r²SCAN predicts that pyrite-type OsSe$_2$ has a K/G of 1.45, a longitudinal wave speed c$_L$ of 5.51 km s⁻¹, a transverse elastic wave velocity v$_t$ of 3.30 km s⁻¹, a mean sound velocity v$_m$ of 3.66 km s⁻¹, a θ$_D$ of 417 K and a minimum lattice thermal conductivity of 0.99 W/m·K.
r²SCAN gives CaIrZnGa (Cmc2$_1$) a DOS at E$_F$ of 0.51 per eV per atom.
HSE06+SOC gives hole carriers in YAB (YAl$_3$(BO$_3$)$_4$) (remark: The holes are so heavy that they may hop rather than move in bands, which the calculation assumes) a Seebeck coefficient S at T = 600 K and doping concentration 1e+18 cm⁻³ of 926 μV/K, a Seebeck coefficient S at T = 600 K and doping concentration 1e+19 cm⁻³ of 728 μV/K, a Seebeck coefficient S at T = 600 K and doping concentration 1e+20 cm⁻³ of 530 μV/K and a Seebeck coefficient S at T = 600 K and doping concentration 1e+21 cm⁻³ of 334 μV/K.
HSE predicts that an interstitial nickel atom (Ni$_\text{i}$) in α-Al$_2$O$_3$ has a zero-phonon transition energy for hole capture by the q = +1 defect of 4.50 eV, a structural relaxation energy after a defect of charge +1 captures a hole of 1.50 eV, an avg. phonon energy (h⁺ capture at q = +1) of 83 meV, a lower-bound estimate of the Huang–Rhys parameter S for hole trapping in charge state +1 of 18.1, a crossing-point barrier for nonradiative multiphonon hole capture by the center in charge state +1 of 1.51 eV and a peak photon energy emitted if hole capture by the +1 charge state is radiative of 3.00 eV.
r²SCAN predicts that ZrPt$_4$In (Cmcm) has a reflectivity for light of wavelength 450 nm of 56 %, a reflectivity for light of wavelength 550 nm of 53 %, a reflectivity for light of wavelength 633 nm of 55 % and a reflectivity for light of wavelength 650 nm of 55 %.
r2SCAN+rVV10 predicts that amorphous 69.1TiO$_2$·24.5HfO$_2$·6.4Nb$_2$O$_5$ (remark: a learned potential made the glass) has a density of 5.462 g/cm3, an elastic modulus (E) of 129.488 GPa, a mean coordination of the cations of 5.974, a mean nearest-neighbour bond distance of 1.995 Å and a formation energy per atom (E$_{form}$) of -3.336 eV atom⁻¹.
GGA-PBEsol gives PbSi$_5$C$_6$ (Pmm2) a bulk elastic modulus of 197 GPa.
r2SCAN+SOC predicts that CB electrons in NH$_6$AsO$_4$ (I$\bar{4}$2d) has a largest ratio of power factor to scattering time at 300 K of 3.0 ×10¹⁰ W/(m K² s), a largest ratio of power factor to scattering time at 600 K of 8.3 ×10¹⁰ W/(m K² s) and a largest ratio of power factor to scattering time at 900 K of 15 ×10¹⁰ W/(m K² s).